Computed values

A vacant O site (VO) in IGZO (InGaZnO4) (P2/m, no. 10) (alloy in an ordered configuration) was studied in HSE06, where its transition level above valence band (+2/0) equals 2.53 eV and its transition level below conduction band (+2/0) equals 0.46 eV. A hafnium–oxygen divacancy (VHf–VO) in baddeleyite-type hafnia was studied in HSE06 (remark: v_Hf–v_O(-4) may not be converged; v_Hf–v_O(-5) may not be converged; at or just beyond a band edge in HSE06), where its transition level above valence band (-4/-5) equals 5.90 eV and its transition level below conduction band (-4/-5) equals -0.21 eV. A Ni dopant on a Sn site (NiSn) in tin(IV) fluoride (SnF4) (I4/mmm, no. 139) was studied in DD-RSH-CAM, where its transition level above valence band (0/-1) equals 4.10 eV, its transition level below conduction band (0/-1) equals 5.43 eV, its transition level above valence band (-1/-2) equals 6.08 eV and its transition level below conduction band (-1/-2) equals 3.45 eV. Within r2SCAN with HSE06 band edges, K on Ba's site in Ba2CaTeO6 (Fm-3m) (remark: further charges may be stable) is found to have a transition level above valence band (0/-1) of 0.82 eV and a transition level below conduction band (0/-1) of 4.40 eV.